We ran r2SCAN on Ag4OF2 [C2/m] and found that its E_hull is 52 meV/atom, its cohesive energy is 2.99 eV atom⁻¹, its D(EF) is 0.05 per eV per atom, its bare linear specific-heat coefficient γb is 0.84 mJ/(mol K²) and its calculated density is 8.06 g cm⁻³.
We ran r2SCAN on CuPd4Mo [Pmmm] and found that its E_hull is 22 meV/atom, its cohesive energy is 4.39 eV atom⁻¹, its D(EF) is 0.57 per eV per atom, its bare linear specific-heat coefficient γb is 8.10 mJ/(mol K²) and its calculated density is 11.24 g cm⁻³.
When Y3Ni7Ge4 [C2/m] is calculated with r2SCAN, the E_hull is 43 meV/atom, the cohesive energy is 4.92 eV atom⁻¹, the D(EF) is 0.62 per eV per atom, the bare linear specific-heat coefficient γb is 20.3 mJ/(mol K²) and the calculated density is 7.58 g cm⁻³.
We ran r²SCAN+rVV10 on Au(AsF6)2 [P-1] and found that its constant-volume heat capacity (Cv, 50 K) is 76 J/(mol K), its constant-volume heat capacity (Cv, 100 K) is 141 J/(mol K), its constant-volume heat capacity (Cv, 200 K) is 238 J/(mol K), its constant-volume heat capacity (Cv, 298 K) is 291 J/(mol K), its constant-volume heat capacity (Cv, 600 K) is 348 J/(mol K) and its constant-volume heat capacity (Cv, 1000 K) is 364 J/(mol K).
When CrLiCsO4 [P2_1/c] is calculated with r2SCAN, the constant-volume heat capacity (Cv, 50 K) is 44.8 J/(mol K), the constant-volume heat capacity (Cv, 100 K) is 71.4 J/(mol K), the constant-volume heat capacity (Cv, 200 K) is 107.8 J/(mol K), the constant-volume heat capacity (Cv, 298 K) is 129.5 J/(mol K), the constant-volume heat capacity (Cv, 600 K) is 158.2 J/(mol K) and the constant-volume heat capacity (Cv, 1000 K) is 168.0 J/(mol K).
When Ni7Mg [Fm-3m] (+1% biaxial strain in the (001) plane, other dimensions held) is calculated with PBEsol+DMFT, the electronic specific heat coefficient Cel/T is 113.12 mJ/(mol K²).
We ran r²SCAN, quasi-harmonic to first order, at constant pressure, with the electrons' part, if any on AlMoFe2 [Fm-3m] and found that its r2SCAN-calculated heat capacity Cp at 300 K is 93.2 J/(mol K).
When Zr3C2N [C2/c] is calculated with r2SCAN, the E_hull is 0.0 meV/atom, the cohesive energy is 7.55 eV atom⁻¹, the D(EF) is 0.20 per eV per atom, the bare linear specific-heat coefficient γb is 2.82 mJ/(mol K²) and the calculated density is 6.77 g cm⁻³.
When IrRuMgO6 [P-31c] is calculated with r2SCAN, the constant-volume heat capacity (Cv, 50 K) is 13.5 J/(mol K), the constant-volume heat capacity (Cv, 100 K) is 49.5 J/(mol K), the constant-volume heat capacity (Cv, 200 K) is 123.3 J/(mol K), the constant-volume heat capacity (Cv, 298 K) is 165.6 J/(mol K), the constant-volume heat capacity (Cv, 600 K) is 207.0 J/(mol K) and the constant-volume heat capacity (Cv, 1000 K) is 217.8 J/(mol K).
When AgTiZr [I4mm] (-2% [100] uniaxial strain) is calculated with PBEsol+DMFT, the electronic specific heat coefficient Cel/T is 5.229 mJ/(mol K²).
We ran r2SCAN on InAg2YO4 [P-3m1] and found that its constant-volume heat capacity (Cv, 50 K) is 48.0 J/(mol K), its constant-volume heat capacity (Cv, 100 K) is 85.6 J/(mol K), its constant-volume heat capacity (Cv, 200 K) is 139.2 J/(mol K), its constant-volume heat capacity (Cv, 298 K) is 165.6 J/(mol K), its constant-volume heat capacity (Cv, 600 K) is 189.6 J/(mol K) and its constant-volume heat capacity (Cv, 1000 K) is 196.0 J/(mol K).
We ran r2SCAN on InPdRhY [F-43m] and found that its E_hull is 43 meV/atom, its cohesive energy is 4.81 eV atom⁻¹, its D(EF) is 0.65 per eV per atom, its bare linear specific-heat coefficient γb is 6.08 mJ/(mol K²) and its calculated density is 9.21 g cm⁻³.
We ran r2SCAN on Y4La [Cmmm] and found that its E_hull is 53 meV/atom, its cohesive energy is 4.03 eV atom⁻¹, its D(EF) is 1.19 per eV per atom, its bare linear specific-heat coefficient γb is 14.00 mJ/(mol K²) and its calculated density is 4.78 g cm⁻³.
When Ti3Be2Si3 [Cmcm] is calculated with PBEsol+DMFT at 600 K with a fixed double counting, the relative DMFT spectral weight of the magnetic ions at the poorer gap edge (taken as 0 for no gap or a gap set by a wide band) is 0.00 % and the electronic heat capacity coefficient by DMFT is 6.64 mJ/(mol K²).
When Bi4Au3Y3 [I-43d] is calculated with r²SCAN+rVV10, the constant-volume heat capacity (Cv, 50 K) is 140 J/(mol K), the constant-volume heat capacity (Cv, 100 K) is 211 J/(mol K), the constant-volume heat capacity (Cv, 200 K) is 239 J/(mol K), the constant-volume heat capacity (Cv, 298 K) is 244 J/(mol K), the constant-volume heat capacity (Cv, 600 K) is 248 J/(mol K) and the constant-volume heat capacity (Cv, 1000 K) is 249 J/(mol K).
When La3ZnGa2 [P4/mmm] is calculated with r2SCAN, the E_hull is 50 meV/atom, the cohesive energy is 3.68 eV atom⁻¹, the D(EF) is 0.76 per eV per atom, the bare linear specific-heat coefficient γb is 10.74 mJ/(mol K²) and the calculated density is 6.42 g cm⁻³.
When Mg2CoZn2In [C2/m] is calculated with PBEsol+DMFT, the electronic specific heat coefficient Cel/T is 9.492 mJ/(mol K²).
We ran r²SCAN, quasi-harmonic to first order, at constant pressure, with the electrons' part, if any on SnAgGd [P6_3mc] and found that its r2SCAN-calculated heat capacity Cp at 300 K is 75.0 J/(mol K).
When CeNF [P4/nmm] is calculated with r2SCAN, the S_vib(50 K) is 4.2 J/(mol K), the S_vib(100 K) is 18.0 J/(mol K), the S_vib(200 K) is 47.7 J/(mol K), the S_vib(298 K) is 71.4 J/(mol K), the S_vib(600 K) is 118.8 J/(mol K) and the S_vib(1000 K) is 156.0 J/(mol K).
When Pd3Ti5 [P4/mmm] is calculated with r2SCAN, the E_hull is 16 meV/atom, the cohesive energy is 4.93 eV atom⁻¹, the D(EF) is 0.64 per eV per atom, the bare linear specific-heat coefficient γb is 12.00 mJ/(mol K²) and the calculated density is 7.30 g cm⁻³.
We ran r2SCAN on SrIr2Zn [R-3m] and found that its E_hull is 66 meV/atom, its cohesive energy is 4.69 eV atom⁻¹, its D(EF) is 0.73 per eV per atom, its bare linear specific-heat coefficient γb is 6.84 mJ/(mol K²), its calculated density is 9.79 g cm⁻³ and its ΔEf with SOC is -0.307 eV atom⁻¹.
We ran r2SCAN on IrSr2 [Fm-3m] and found that its lowest q = 0 optical phonon frequency ν_opt (minus sign if imaginary) is 105.7 1/cm, its mean coefficient of linear thermal expansion at T = 300 K is 14.63 ppm/°C, its macroscopic Grüneisen parameter at 300 K is 1.377, its isobaric heat capacity at 300 K is 76.47 J/(mol K) and its entropy at 298.15 K is 143.76 J/(mol K).
When Fe2LiNaP2 [P4mm] is calculated with r2SCAN, the E_hull is 19 meV/atom, the cohesive energy is 3.65 eV atom⁻¹, the D(EF) is 0.08 per eV per atom, the bare linear specific-heat coefficient γb is 1.08 mJ/(mol K²) and the calculated density is 3.55 g cm⁻³.
We ran PBEsol+DMFT on Bi2FeO6 [Pnnm] (at a pressure of 20 GPa) and found that its electronic specific heat coefficient Cel/T is 14.679 mJ/(mol K²).